First-principles data

crystal  symmetry  theory  remark  result
NaLiTa2O6  R3  MACE-MPA-0 (machine-learned potential)  -  volume of the conventional unit cell (hexagonal axes) 375.6 Å³; number of formula units Z 3
Ba3OS2  #164  MACE-MPA-0 (machine-learned potential)  -  volume of the conventional unit cell 176.7 Å³; number of formula units Z 1
CaNi2P4  #139  vdW-DF3-opt1  -  volume of the conventional unit cell (14 atoms) 228.5 Å³
ScTiMn4  F-43m  r2SCAN meta-GGA  doubtful  volume of the conventional unit cell (Z = 4) 325.2 Å³; volume per atom 13.55 Å³
cubic perovskite CsHgF3  -  PET-MAD-S 1.6 (machine-learned potential)  -  volume of the conventional unit cell (5 atoms) 96.47 Å³
Rb2HgF4  I4/mmm  r2SCAN meta-GGA  -  volume of the conventional unit cell 289.8 Å³; number of formula units Z 2
silicon ditelluride  #164  vdW-DF-cx  -  volume of the conventional unit cell (3 atoms) 80.37 Å³; volume per atom 26.79 Å³
Ta2NbSi2  #127  DFT (PBEsol)  -  volume of the conventional unit cell (10 atoms) 155.2 Å³